- orthorhombic YAgAu in No. 63: r2SCAN Y 4d projected DOS at the Fermi level (states/eV per Y atom) 0.60, Ag 4d projected DOS at the Fermi level (states/eV per Ag atom) 0.022, Au 5d projected DOS at the Fermi level (states/eV per Au atom) 0.033
- monoclinic La2Zr2O7 (lanthanum zirconium oxide) in No. 12, La-on-Zr antisite defect, defect formation energy minimized over growth conditions: r2SCAN with HSE06 band edges energy of formation for net charge +2 with the electron chemical potential at the VBM 0.44 eV, energy of formation for net charge +1 with the electron chemical potential at the VBM 1.22 eV, energy of formation for net charge 0 with the electron chemical potential at the VBM 2.03 eV, energy of formation for net charge -1 with the electron chemical potential at the VBM 3.49 eV
- Mg2GeO4 in I4/mmm: r2SCAN formation energy from the elements -2.1 eV/atom
- orthorhombic VOBr (vanadium(III) oxide bromide) in No. 59: r2SCAN+U+rVV10 phonon cut-off frequency ν_max 710 cm^-1, highest Γ-point LO phonon wavenumber 688 cm^-1, mean vibrational frequency 279 cm^-1, Debye temperature from the mean lattice vibrational frequency 536 K, widest phononic band gap 0 cm^-1, energy of zero-point lattice vibrations 52.0 meV per atom
- tetragonal Cs2TiI2Cl4 in No. 139: r2SCAN+rVV10 electron effective mass for density of states calculations 6.2 mₑ, CB effective density of states at 300 K 3.9e+20 per cm³, energy of the next conduction band above the lowest one 0.00 eV, hole effective mass mp* 1.5 mₑ, hole DOS effective mass 2.8 mₑ, valence band effective density of states Nv at 300 K 1.2e+20 per cm³
- KEuVSe4 in P21/m: r2SCAN+rVV10 net spin moment 1.0 μ_B/atom
- MgCu2Zn in P4/mmm: r2SCAN CIE L* 76, a* value 17, color parameter b* -13, chroma C* 21
- Ti4CuAl in P4/mmm: PET-OMat-S (machine-learned potential) formation energy from the elements -0.2 eV/atom
- monoclinic C5H13Cl3N2Cd in No. 4, keeping the C5H13Cl3N2Zn lattice: LAK theoretical minimum direct energy gap 5.130 eV
- tetragonal MgFe4Al8 in No. 139: r2SCAN V/N 14 Å^3/atom
- monoclinic CsEuTaS4 in No. 11: HSE06 theoretical band-gap energy 2.1 eV
- tetragonal SrAg2P4O12 in No. 125, T = 300 K: r2SCAN cubic anharmonic force as a percentage of the harmonic force at classical thermal displacements 13, four-phonon percentage of the total scattering rate of heat-carrying phonons 12, percentage contribution of tunneling to thermal conductivity 21
- trigonal Ba3FeBi2O9 in No. 164, shear strain of +4.5% between the [11-20] and [1-100] directions: PBEsol+DMFT largest persistent d-electron local moment in the paramagnet 4.446 μB, maximum instantaneous local moment of a d shell 4.511 μB
- orthorhombic V6Si5(010) on top of rhombohedral Al2O3(01-12): r2SCAN+rVV10 with HSE06 band edges (remark: this method failed a lab check: a barrier's change between two metals on one substrate) n-type Schottky barrier 3.67 eV, p-type Schottky barrier 4.52 eV
- monoclinic Hg3As4O8 in No. 14: r2SCAN+rVV10 V/N 18 Å^3/atom
- tetragonal LiCmSe2 in No. 141: HSE06 theoretical band-gap energy 2.5 eV
- (100)-oriented cubic Ba2MnUO6 surface in No. 225, half a layer of Ba2O2 termination above MnUO4: r2SCAN+U surface energy γ 1.0 J m-2
- orthorhombic Ca2GaBiSb in No. 59: r2SCAN+rVV10 mean Bader charge on calcium atoms 1.39 e, mean Bader charge on gallium atoms -0.54 e, mean Bader charge on bismuth atoms -0.81 e, mean Bader charge on antimony atoms -1.43 e
- orthorhombic BaLaAuSi3 in No. 69: r2SCAN (remark: metallic, and in good metals electrons carry most of the heat) B/G 1.55, longitudinal sound velocity 4.69 km s⁻¹, vt 2.77 km s⁻¹, mean sound velocity vm 3.06 km s⁻¹, Debye temperature θD 316 K, minimum lattice thermal conductivity κ_min 0.68 W/mK
- AgGeNS in C2/c: PBEsol (remark: doubtful) static dielectric constant κ 10
- La3GaO6 in Cmc21: r2SCAN κL along the highest-κ direction at 300 K (r2SCAN, BTE) 4.18 W/mK
- orthorhombic Li2CdBr4 in No. 65: DD-r2SCANH with spin-orbit coupling theoretical band-gap energy 5.6 eV
- trigonal BaTmNpO6 in No. 163: r2SCAN (remark: 4f levels left out) theoretical direct gap Eg^dir 1.54 eV, theoretical band gap in the presence of spin-orbit coupling 1.16 eV, theoretical minimum vertical band gap in the presence of SOC 1.20 eV
- monoclinic Sr2AlRu2VO10 in No. 5: r2SCAN net spin moment 0.0 μ_B/atom
- monoclinic BaTh2S5 in No. 14: r2SCAN+rVV10 bulk elastic modulus 71 GPa
- Te-Si-Ge-Sb glass (25 at.% Si, 22 at.% Ge and 22 at.% Sb, balance Te): r2SCAN+rVV10 (remark: a learned potential made the glass) mass density (ρ) 4.966 g/cm³, elastic modulus 35.951 GPa, mean coordination number 3.193, average distance between bonded atoms 2.607 Å, formation energy relative to the pure elements 0.110 eV/atom
- rhombohedral NaTlCa2I6 in No. 146: r2SCAN+rVV10 theoretical direct gap Eg^dir 3.88 eV, theoretical band gap in the presence of spin-orbit coupling 3.46 eV
- monoclinic C8H10N2O3 in No. 9: r2SCAN+rVV10 formation energy from the elements -0.2 eV/atom
- orthorhombic Sr4CoSbO8 in No. 65: r2SCAN+U shifted to the HSE06 gap n(0) 1.93, ε∞ 3.74, refractive index at 589 nm 1.99, optical anisotropy Δn in the long-wavelength limit 0.135, 589 nm birefringence 0.175, Abbe number (νd) 20
- La2O2(O2) in Amm2: r2SCAN shifted to the HSE06 gap refractive index along the a axis at 589 nm 2.05, RI at 589 nm (along b) 1.99, refractive index at 589 nm for light polarized along c 1.94
- rhombohedral Sc4NiIrCu2 in No. 166: r2SCAN spectral width of the hyperbolic regime 0.00 eV, mean imaginary dielectric constant ε₂ due to interband transitions at wavelengths of 800 to 2500 nm 24
- orthorhombic Zn3CrN4 in No. 31: r2SCAN frequency of the strongest Raman-active phonon 840 cm^-1, area fraction of the most intense Raman line in per cent 57, Raman efficiency (strongest line) 5200 ×10⁻⁹ per cm per sr, summed Raman efficiency ΣS_i (all peaks) 9100 ×10⁻⁹ per cm per sr, average electronic contribution to the dielectric constant 8.75